Simulation summary

Within r2SCAN+rVV10 with HSE06 band edges, In<sub>Cd</sub> in orthorhombic ordered Cd<sub>0.2</sub>Zn<sub>0.8</sub>Te<sub>0.8</sub>Se<sub>0.2</sub> [Imm2] (in the growth that favours it most) is found to have a defect formation energy of the +1 charge state for E<sub>F</sub> at the valence band edge of -0.68 eV and a defect formation energy of the -1 charge state for E<sub>F</sub> at the valence band edge of 2.86 eV. monoclinic CsZnMnCl<sub>5</sub> [C2/c] was studied in r2SCAN+U+rVV10, where its computed bandgap energy equals 4.11 eV. Within r2SCAN, monoclinic Ba<sub>3</sub>Rh<sub>4</sub>Zn<sub>2</sub> [C2/m] is found to have a plasma frequency of 2.02 eV, a square root of the mean-square Fermi velocity of 3.44 ×10⁵ m/s, a ρ<sub>0λ</sub> product of 44.7 ×10⁻¹⁶ Ω m², a ħω_p,min of 1.60 eV, an ω<sub>p</sub>,max of 2.54 eV and a product of resistivity and electron mean free path along the most favourable axis of 27.5 ×10⁻¹⁶ Ω m². Within r2SCAN+rVV10, GeO [P21/c] is found to have a crystallographic density D<sub>x</sub> of 4.82 g/cm3, a formation energy ΔE<sub>cp</sub> relative to the most competing phases of 155 meV per atom and a cohesive energy of 4.73 eV/atom.